{"formula": "Ag2MnPdCl6", "sg": "R3", "xc": "r²SCAN+U shifted to the HSE06 gap", "computed onset–gap separation (E_onset − E_gap) [eV]": 0.19, "photon energy at which the direct absorption coefficient reaches 10 μm⁻¹ [eV]": 2.48, "absorption coefficient at 589 nm from direct transitions [per μm]": 0.00, "limiting efficiency of a 0.5-micrometre-thick solar cell based on the direct absorption spectrum [%]": 14.0}
{"formula": "CuIn2S4", "sg": "Imma", "xc": "r2SCAN meta-GGA", "electron effective mass along the b axis [m0]": 0.77, "electron mass parallel to the a-axis [m0]": 1.4, "conduction-band effective mass along c [m0]": 5.7}